Computed values

* ZrNiGa (No. 189): DFT (r2SCAN) formation energy -0.70 eV per atom
* Zr4VN4 (No. 87): DFT (r2SCAN) net magnetic moment 0.00 μB per atom
* MnZr(BO3)2 (R-3), (0001) surface, ending in half a plane of Mn over BO3: r²SCAN+U surface energy 0.92 J/m²
* HgZn3SeTe3 (Amm2): MACE-MPA-0 (machine-learned potential) volume 30.0 Å³ per atom
* SrLa3Al8 (No. 156): DFT (r2SCAN) interband ε2 (0.5 eV) 87, interband ε2 (0.75 eV) 52, interband ε2 (1 eV) 37, interband ε2 (1.25 eV) 32, interband ε2 (1.5 eV) 31, interband ε2 (2 eV) 26
* rucklidgeite (PbBi2Te4): r²SCAN+rVV10 energy above hull 0.0 meV/atom, cohesive energy 2.94 eV/atom, density 7.78 g/cm³, formation energy with spin-orbit coupling -0.250 eV/atom [measured: density 7.92 g/cm³ (trigonal), formation enthalpy -168.5 kJ/mol (298 K)]
* FrTl4Br5 (No. 71): r²SCAN+rVV10 electrons per atom (filled shells, Tl 6s) 2.0, band centre from the valence band top (filled shells, Tl 6s) -3.78 eV, electrons per atom (filled shells, Tl 6p) 0.8, electrons per atom (filled shells, Br 4p) 5.4, band centre from the valence band top (filled shells, Br 4p) -1.70 eV
* eta-Ti3NiAl2N: DFT (r2SCAN) quadrupole coupling size (Ni) 13.8 MHz, highest NQR line (Ni) 6.92 MHz, field gradient Vzz (Al) -0.14 ×10²¹ V/m², field gradient's asymmetry (Al) 0.00, quadrupole coupling size (Al) 0.490 MHz, highest NQR line (Al) 0.147 MHz